Simulation summary

## TiV₂Mo₆ (space group C2/m, no. 12)
DFT-r2SCAN results
shear modulus of elasticity: 86.3 GPa
E: 231 GPa
ν: 0.34
D_calc: 8.88 g cm⁻³
inverse volume compressibility: 235 GPa
universal anisotropy index (5G_V/GR + KV/KR − 6): 0.65

## vacancy-ordered double perovskite rubidium hexachloroplatinate
MS-PBEl results
hole effective mass (harmonic mean over directions): 2.838 mₑ

## AuCuHgSiS₄ (space group I4̄, no. 82)
DFT-r2SCAN results
hole effective mass (harmonic mean over directions): 0.274 mₑ

## ordered LaNiGe₀.₅Si₀.₅ (space group P6̄m2, no. 187)
PBEsol+U results
volume: 20.2 Å3/atom

## CsBaTiF₆ (space group Imma, no. 74)
r2SCAN+U results
Cs-site Vzz: 7.69 ×10²¹ V/m²
(Vxx − Vyy)/Vzz at the Cs site: 0.71
magnitude of the Cs quadrupole coupling constant: 0.638 MHz
highest pure quadrupole resonance frequency of cesium: 0.129 MHz
Ba-site Vzz: 10.5 ×10²¹ V/m²
(Vxx − Vyy)/Vzz at the Ba site: 0.80

## In3AlP4 (space group P-43m)
DFT-r2SCAN results
effective LO phonon energy ħω_LO: 44 meV

## LaOBr/WSe₂ van der Waals heterostructure
r2SCAN+rVV10 with HSE06 band edges results
conduction band lineup (LaOBr measured from WSe₂): 1.13 eV

## tetrarooseveltite (bismuth arsenate)
DFT-r2SCAN results
softest optical mode frequency at q = 0 (negative if unstable): 77.29 cm⁻¹
mean high-frequency relative permittivity: 4.973
mean long-wavelength refractive index: 2.230
signed birefringence (nε − nω): -0.036
experiment: refractive index 2.2 (tetrarooseveltite, scheelite type, at 589 nm, mean index)

## Zr₄W (space group I4/m, no. 87)
PET-OMat-S (machine-learned potential) results
softest optical mode frequency at q = 0 (negative if unstable): 68.64 cm⁻¹

## Cs₂NaCoF₆ (space group C2/m, no. 12)
r2SCAN+U results
elastic stiffness C46: 0.6 GPa

## AgHfVO₅ (space group P3̄, no. 147), without spin polarization
r2SCAN+U results
D_calc: 5.28 g cm⁻³

## NiRh₃ (space group Pmmm, no. 47)
DFT-r2SCAN results
(ρλ)_max (worst transport axis): 5.59 ×10⁻¹⁶ Ω m²
spin polarization of the current: -22 %

## rock-salt yttrium monosulfide (space group Fm3̄m, no. 225)
rev-vdW-DF2 results
bulk modulus K: 100 GPa
experiment: bulk modulus 96.95 GPa

## In2CrF4 (space group P2/m)
r2SCAN+U+rVV10 results
per-atom electron population of the occupied F(2p) states: 5.6
occupied F 2p band centre relative to EF: -6.87 eV

## Zr2TaC2 (space group C2/m)
DFT-r2SCAN results
r2SCAN square-wire resistivity ρ (w = 8 nm, T = 300 K): 41.3 micro-ohm cm

## Tl₃MnBr₅ (space group I4/mcm, no. 140)
r2SCAN+U+rVV10 results
distance to the convex hull: 26 meV atom⁻¹
D_calc: 6.30 g cm⁻³
energy of formation including the spin-orbit interaction: -0.982 eV/atom

## MgTi₂CrIr₂Al₂ (space group P4̄m2, no. 115)
DFT-r2SCAN results
(ρλ)_max (worst transport axis): 183 ×10⁻¹⁶ Ω m²
spin polarization of the current: 100 %

## Rb₂MoO₂F₄ (space group Ama2, no. 40), rubidium vacancy, 4b position, fractional coordinates 0.25, 0.05, 0, optimal growth conditions for forming the defect
r2SCAN with HSE06 band edges results
remark: further charges may be stable
defect formation energy at the valence band maximum (q = 0): 1.70 eV
defect formation energy at the valence band maximum (q = -1): 3.47 eV

## BaBe₂Si₂O₇ (space group Pmn2₁, no. 31), oxygen vacancy, 4b site (0.13, 0.73, 0.86)
r2SCAN with HSE06 band edges results
remark: further charges may be stable
zero-phonon line (ZPL) for hole capture at q = +1: 3.97 eV
relaxation energy for hole capture in charge state +1: 3.22 eV
avg. phonon energy (h⁺ capture at q = +1): 49 meV
lower limit of the Huang-Rhys parameter for hole capture at q = +1: 65.5
classical activation energy for non-radiative capture of a hole by the defect with charge +1: 0.04 eV

## BaIrZn2Sn (space group P4/mmm), 119Sn Mössbauer spectrum
DFT-r2SCAN results
Sn isomer shift relative to CaSnO₃ or SnO₂: 2.03 mm/s
quadrupole splitting ΔEQ of Sn: 2.62 mm/s
Sn-site Vzz: -31.7 ×10²¹ V/m²
(Vxx − Vyy)/Vzz at the Sn site: 0.00

## Ta₂Co₂AlSb (space group I4̄2d, no. 122)
DFT-HSE06 results
calculated energy gap: 1.37 eV

## Ta₃Mo₂ (space group I4/mmm, no. 139)
DFT-r2SCAN results
elastic stiffness C11: 362 GPa
elastic stiffness C12: 157 GPa
elastic stiffness C13: 169 GPa
elastic stiffness C33: 353 GPa
elastic stiffness C44: 47.1 GPa
elastic stiffness C66: 46.1 GPa

## Ta₄V₂Au₃C₃ (space group C2/c, no. 15)
DFT-r2SCAN results
density of states at the Fermi level: 0.59 per eV per atom

## Zr₉Mo₄Ru (space group P6₃/mmc, no. 194)
DFT-r2SCAN results
average Bader volume per Zr atom: 18.6 Å³
average Bader volume per Mo atom: 22.9 Å³
average Bader volume per Ru atom: 26.8 Å³